Computed values

According to DFT (r2SCAN), CaY₂InO (space group P4/mmm) has a mean Bader basin volume (Ca) of 14.0 Å³, a mean Bader basin volume (Y) of 18.5 Å³, a mean Bader basin volume (In) of 44.9 Å³ and a mean Bader basin volume (O) of 13.9 Å³. At the DFT (r2SCAN) level, Ti₂FeRu₄RhB₂ (space group P2/m) shows a mean Bader basin volume (Ti) of 9.4 Å³, a mean Bader basin volume (Fe) of 10.4 Å³, a mean Bader basin volume (Ru) of 15.9 Å³, a mean Bader basin volume (Rh) of 16.5 Å³ and a mean Bader basin volume (B) of 7.2 Å³. According to r²SCAN+rVV10, metaarsenous acid (space group Pna2₁) has a mean Bader basin volume (H) of 1.5 Å³, a mean Bader basin volume (As) of 17.7 Å³ and a mean Bader basin volume (O) of 15.1 Å³. According to r²SCAN+U, CaCu₃Ga₂Ru₂O₁₂ (space group C2/m) has a mean Bader basin volume (Ca) of 10.9 Å³, a mean Bader basin volume (Cu) of 9.4 Å³, a mean Bader basin volume (Ga) of 6.9 Å³, a mean Bader basin volume (Ru) of 9.6 Å³ and a mean Bader basin volume (O) of 10.7 Å³. At the DFT (r2SCAN) level, CsNdTa2O7 (space group P4/mmm) shows a mean Bader basin volume (Cs) of 34.3 Å³, a mean Bader basin volume (Nd) of 15.8 Å³, a mean Bader basin volume (Ta) of 9.4 Å³ and a mean Bader basin volume (O) of 14.7 Å³. At the DFT (r2SCAN) level, La₃Zn₄Ga₄ (space group Immm) shows a mean Bader basin volume (La) of 23.9 Å³, a mean Bader basin volume (Zn) of 19.4 Å³ and a mean Bader basin volume (Ga) of 22.8 Å³. According to DFT (r2SCAN), SrYAlS₄ (space group P2₁/m) has a mean Bader basin volume (Sr) of 19.3 Å³, a mean Bader basin volume (Y) of 14.9 Å³, a mean Bader basin volume (Al) of 4.7 Å³ and a mean Bader basin volume (S) of 31.7 Å³. According to r²SCAN+U, CaCrTi(PO4)3 (space group R3c) has a mean Bader basin volume (Ca) of 13.2 Å³, a mean Bader basin volume (Cr) of 7.5 Å³, a mean Bader basin volume (Ti) of 6.8 Å³, a mean Bader basin volume (P) of 2.8 Å³ and a mean Bader basin volume (O) of 15.8 Å³. At the DFT (r2SCAN) level, Cs3AlF6 (space group R-3) shows a mean Bader basin volume (Cs) of 34.2 Å³, a mean Bader basin volume (Al) of 3.0 Å³ and a mean Bader basin volume (F) of 15.5 Å³. At the r²SCAN+rVV10 level, Sn₃SbTe₂ (space group I4mm) shows a mean Bader basin volume (Sn) of 25.8 Å³, a mean Bader basin volume (Sb) of 33.7 Å³ and a mean Bader basin volume (Te) of 36.2 Å³. According to r²SCAN+U+rVV10, C₄H₂₀Cl₄CoN₂O₄ (space group P1̄) has a mean Bader basin volume (N) of 12.3 Å³, a mean Bader basin volume (H) of 3.9 Å³, a mean Bader basin volume (Co) of 9.6 Å³, a mean Bader basin volume (C) of 7.6 Å³, a mean Bader basin volume (O) of 15.0 Å³ and a mean Bader basin volume (Cl) of 32.4 Å³. According to DFT (r2SCAN), PtSbSe (space group P213) has a mean Bader basin volume (Pt) of 21.4 Å³, a mean Bader basin volume (Sb) of 21.3 Å³ and a mean Bader basin volume (Se) of 22.6 Å³.